Simulation summary

| Crystal | Space group | System | Theory | Remark | Result |
|---|---|---|---|---|---|
| NbSnSeS3 | Pm | sheet, 2 layers | rVV10 | doubtful: it includes the strain energy of another functional's geometry | cleavage energy 0.39 J m-2 |
| CaSr4BaO6 | Pmmm | - | DFT-HSE06 | - | theoretical Eg 4.02 eV |